Simulation summary

compound  symmetry  method  result
U$_2$CoPtGe  Pmc2$_1$  PET-OMat-S (machine-learned potential)  unit cell volume 182.3 Å³; number of formula units Z 2
TiNbO$_4$  Cmmm  vdW-DF-cx  conventional cell volume 133.6 Å³; number of formula units Z 2
WCr$_2$  Fd$\bar{3}$m  DFT (PBEsol)  cell volume 305.0 Å³; number of formula units Z 8; volume per atom 12.71 Å³
SnPb2Sb2Te6  R3m  rev-vdW-DF2  unit cell volume (hexagonal axes) 1113 Å³; number of atoms in the cell 33
W$_3$SnSe$_4$Te$_4$  Pmm2  r²SCAN+rVV10  volume of the unit cell 302.5 Å³; number of formula units Z 1
SrCuAs  P6$_3$/mmc  HSE06 hybrid DFT  unit-cell volume 135.3 Å³; number of atoms in the cell 6; volume per atom 22.55 Å³
RbKPtC$_2$  P$\bar{3}$m1  r²SCAN+rVV10  unit cell volume (10 atoms) 245.1 Å³
CaBi$_2$O$_4$  Imma  r2SCAN meta-GGA  cell volume V 474.9 Å³; number of atoms in the cell 28; volume per atom 16.96 Å³
RbAuS$_2$  P4/mbm  r²SCAN+rVV10  conventional cell volume (Z = 2) 207.4 Å³
ScP  F-43m  DFT-LDA  unit-cell volume 196.7 Å³; number of atoms in the cell 8
B2 TiFe  -  AM05  unit cell volume 24.74 Å³; number of formula units Z 1
RhAs  P63/mmc  HSE06 hybrid DFT  cell volume V (Z = 2) 63.30 Å³
TaCrSiC3  P3m1  r2SCAN meta-GGA  volume of the unit cell 71.71 Å³; number of atoms in the cell 6
ZrTaC  P2$_1$/m  SevenNet-0 (machine-learned potential)  volume of the conventional unit cell (Z = 2) 91.94 Å³; volume per atom 15.32 Å³
RbLi2H3  Immm  PET-MAD-S 1.6 (machine-learned potential)  volume of the unit cell (12 atoms) 155.8 Å³
WSn$_4$C$_5$  P3m1  PET-OMat-S (machine-learned potential)  conventional cell volume (Z = 1) 157.2 Å³